Task: estimate the r2SCAN+rVV10 result for Ba2InBiSb [P21/m].
Answer: bismuth 6s band centre (filled states only, Fermi level at zero) -11.02 eV, 6p orbital population per Bi atom (occupied states) 4.0, bismuth 6p band centre (filled states only, Fermi level at zero) -2.40 eV, 5s orbital population per Sb atom (occupied states) 1.7, antimony 5s band centre (filled states only, Fermi level at zero) -9.16 eV and 5p orbital population per Sb atom (occupied states) 4.6

Q: What does r2SCAN+rVV10 give for Tl5AsSe [P21/m]?
A: The arsenic 4p band centre (filled states only, Fermi level at zero) is -2.45 eV, the 4p orbital population per Se atom (occupied states) is 4.5 and the selenium 4p band centre (filled states only, Fermi level at zero) is -2.70 eV.

Task: estimate the DFT-r2SCAN result for AgIn2S4 [Fd-3m].
Answer: sulfur 3p band centre (filled states only, Fermi level at zero) -2.24 eV

Task: estimate the r2SCAN+rVV10 result for EuMg5Bi2Sb2 [P-3m1].
Answer: bismuth 6p band centre (filled states only, Fermi level at zero) -2.76 eV, 5s orbital population per Sb atom (occupied states) 1.6, antimony 5s band centre (filled states only, Fermi level at zero) -9.78 eV, 5p orbital population per Sb atom (occupied states) 4.5 and antimony 5p band centre (filled states only, Fermi level at zero) -2.84 eV

Q: What does r2SCAN+rVV10 give for La6Bi3As2Se [C2/m]?
A: The bismuth 6p band centre (filled states only, Fermi level at zero) is -1.98 eV, the 4s orbital population per As atom (occupied states) is 1.5, the arsenic 4s band centre (filled states only, Fermi level at zero) is -10.36 eV, the 4p orbital population per As atom (occupied states) is 3.8, the arsenic 4p band centre (filled states only, Fermi level at zero) is -2.46 eV and the 4p orbital population per Se atom (occupied states) is 4.6.

Q: What does DFT-r2SCAN give for LaNiC [P42/mmc]?
A: The carbon 2p band centre (filled states only, Fermi level at zero) is -3.13 eV.

Q: What does r2SCAN+rVV10 give for Pu2SbTe [P4/mmm]?
A: The antimony 5p band centre (filled states only, Fermi level at zero) is -2.05 eV, the 5s orbital population per Te atom (occupied states) is 1.5, the tellurium 5s band centre (filled states only, Fermi level at zero) is -11.84 eV, the 5p orbital population per Te atom (occupied states) is 4.2 and the tellurium 5p band centre (filled states only, Fermi level at zero) is -3.56 eV.

Task: estimate the r2SCAN+rVV10 result for AgHf4Te8 [F-43m].
Answer: tellurium 5p band centre (filled states only, Fermi level at zero) -3.34 eV

Q: What does DFT-r2SCAN give for YbPd2As2 [I4/mmm]?
A: The arsenic 4s band centre (filled states only, Fermi level at zero) is -12.03 eV, the 4p orbital population per As atom (occupied states) is 3.5 and the arsenic 4p band centre (filled states only, Fermi level at zero) is -4.43 eV.